Calculated properties

CaAcOsO₆ (P312, no. 149); hybrid DFT (HSE06); computed minimum vertical gap between the valence and conduction bands 0.90 eV
LiTi₃N₄ (C2/m, no. 12), spin-orbit: if heavy; DFT (r2SCAN); ρ_ph(300 K) along the best-conducting direction (r2SCAN, SOC-corrected where applicable) 26.39 micro-ohm cm; r2SCAN electrical resistivity anisotropy ratio (max/min, including any SOC correction) 1.39; Ziman resistivity ρ_e-ph at T = 77 K (r²SCAN plus SOC correction, if any) 1.87 micro-ohm cm; temperature coefficient of resistivity (TCR) due to electron-phonon scattering at room temperature 0.473 % per K; Drude relaxation time at room temperature (r2SCAN, with any spin-orbit correction) 10.7 fs; plasma energy ħω_p calculated with r2SCAN, including any SOC shift 3.87 eV
Fr₂WOCl₅ (I4mm, no. 107), biaxial ε_∥ = +2%, (001) plane; HSE12; volume 33.3 Å^3/atom
C16H14 (P21); r2SCAN+rVV10 shifted to the HSE06 gap; long-wavelength refractive index 1.86; ε_∞ 3.45; optical constant n at 589 nm 1.93; birefringence in the long-wavelength limit 0.167; birefringence (λ = 589 nm) 0.206; Abbe number V_d 16
L12 TiPd3 (Pm-3m); DFT (LDA); electronic density of states near the Fermi level (within about 0.4 eV) 0.908 states/eV per atom
CaY₂Te₂Se₂ (P2/m, no. 10); r2SCAN+rVV10; effective mass of electrons 0.40 m₀
Pd₈Ag₂Bi (C2/m, no. 12); DFT (r2SCAN); bulk resistivity times mean free path along the axis where the product is largest 22.9 ×10⁻¹⁶ Ω m²
Tl₅F₃Br₂ (C2/m, no. 12), S_F defect (4-fold site), on 1 of 9 sublattice sites; DSH; computed largest gap near E_F 1.012 eV; computed gap between the highest occupied and lowest unoccupied levels 1.006 eV